Calculated properties

DFT (r2SCAN) gives La3Al4Si4 (Immm) an optical absorption per unit volume of a small spherical particle in water between 400 and 700 nm of 17 μm²/μm³ and an optical absorption per unit volume of a small spherical particle in water between 700 and 1350 nm of 4.6 μm²/μm³.